Calculated properties

When SrAu$_{2}$Si$_{2}$ in #139 is calculated with DFT-r2SCAN, the plasma frequency is 5.7 eV, the ⟨v_F²⟩^(1/2) is 0.91 ×10⁶ m/s, the N_↑(E$_{F}$) + N_↓(E$_{F}$) is 0.30 per eV per atom, the EPC constant λ is 0.48, the transport EPC parameter is 0.48 and the median phonon energy weighted by α_tr²F(ω)/ω is 7.8 meV.
When ScMg$_{2}$Rh$_{3}$ in #164 is calculated with DFT-r2SCAN, the plasma frequency along the a axis is 6.1 eV and the c-axis plasma frequency is 5.9 eV.